DFT results

We ran r2SCAN meta-GGA on B12CaSn in Fm-3m and found that its bulk over shear modulus is 1.82, its longitudinal sound speed is 9.02 km/s, its transverse sound speed is 5.08 km/s, its mean sound speed is 5.65 km/s, its Debye temperature is 772 K and its minimum lattice thermal conductivity is 2.2 W/(m K). When InS2Tl in R-3m is calculated with r2SCAN meta-GGA, the bulk over shear modulus is 2.11, the longitudinal sound speed is 3.67 km/s, the transverse sound speed is 1.98 km/s, the mean sound speed is 2.21 km/s, the Debye temperature is 227 K and the minimum lattice thermal conductivity is 0.51 W/(m K). When CaNNbO2 in Pmc21 is calculated with r2SCAN meta-GGA, the bulk over shear modulus is 1.69, the longitudinal sound speed is 7.34 km/s, the transverse sound speed is 4.22 km/s, the mean sound speed is 4.69 km/s, the Debye temperature is 603 K and the minimum lattice thermal conductivity is 1.6 W/(m K). We ran r2SCAN meta-GGA on CaGa6Ir in P4/mmm (remark: metallic, and in good metals electrons carry most of the heat) and found that its bulk over shear modulus is 2.59, its longitudinal sound speed is 4.16 km/s, its transverse sound speed is 2.10 km/s, its mean sound speed is 2.35 km/s, its Debye temperature is 264 K and its minimum lattice thermal conductivity is 0.66 W/(m K).